First-principles data

Crystal, Space group, Theory, Result
MgCu2-type Mo2Hf, -, DFT-r2SCAN, unit cell volume 430.6 Å³; number of atoms in the cell 24; volume per atom 17.94 Å³
rubidium thallium mercury sulfide RbTlHgS2, #13, DFT-PBEsol, cell volume (Z = 2) 326.6 Å³
Hf2S3Te, Pm, HSE06+D3, conventional cell volume (6 atoms) 151.1 Å³; volume per atom 25.18 Å³
tungsten hafnium oxide WHfO4, #198, PET-OMat-S (machine-learned potential), volume of the conventional unit cell 262.0 Å³; number of formula units Z 4
MgHg2Zn3O6, P3m1, r2SCAN+D3(BJ)-ATM, volume of the unit cell 159.7 Å³; number of atoms in the cell 12
barium indium oxide Ba7In3O2, #65, rev-vdW-DF2, volume of the unit cell 785.8 Å³; number of atoms in the cell 24
Cd4S2SeTe, #38, DFT (LDA), unit cell volume 425.6 Å³; number of formula units Z 2
ordered NbP0.5As0.5, #187, DFT-PBE, cell volume (4 atoms) 67.13 Å³